Hg2GeO4 (space group Fddd) was studied in an independent-particle absorption spectrum (r2SCAN, shifted to HSE06's gap), where its birefringence at 589 nm equals 0.178, its refractive index at 589 nm equals 2.16 and its computed height of the onset of absorption above the band gap equals 0.37 eV. A neutral vacancy on the phosphorus sublattice (site 2 of 7) in GaIn6P7 (space group R3m, #160) (supercell of 42 atoms) was studied in r2SCANh, where its computed widest gap near the Fermi level equals 0.311 eV, its computed gap between filled and empty levels equals 0.000 eV and its largest spin moment on one atom equals 0.070 μB. Si3GeO8 (space group C2) was studied in WC, where its hole mass (harmonic mean over directions) equals 2.343 m_e. ZrNi2Si2 (space group I4/mmm, #139) was studied in DFT (r2SCAN), where its energy above competing phases equals -43 meV/atom and its states at Fermi level equals 0.51 per eV per atom.